Calculations on monoclinic BiCl6CuK in No. 5 with r²SCAN+rVV10 yield an electron effective mass of 6.90 m_e.

Calculations on a randomly mixed alloy of AgGaS0.75Te1.25 in No. 122 with r²SCAN+rVV10 yield a mean nearest neighbour distances (Ag–Te) of 2.78 Å, a mean nearest neighbour distances (Ag–S) of 2.56 Å, a mean nearest neighbour distances (Ga–Te) of 2.61 Å and a mean nearest neighbour distances (Ga–S) of 2.32 Å.

With HSE06 + SOC, we obtain for mobile holes (h⁺) in monoclinic HfS6Ti in No. 6 a Seebeck coefficient at 300 K (doping 1e+18 per cm³) of 539 μV/K, a Seebeck coefficient at 300 K (doping 1e+19 per cm³) of 342 μV/K, a Seebeck coefficient at 300 K (doping 1e+20 per cm³) of 158 μV/K and a Seebeck coefficient at 300 K (doping 1e+21 per cm³) of 62 μV/K.

With r²SCAN shifted to the HSE06 gap, we obtain for monoclinic Ag3C2O8 in No. 14 a refractive index at long wavelengths of 2.84, an electronic permittivity of 8.04, a refractive index at 589 nm of 2.38, a birefringence at long wavelengths of 0.744, a birefringence at 589 nm of 1.239 and an onset of direct absorption at 1 per μm of 1.22 eV.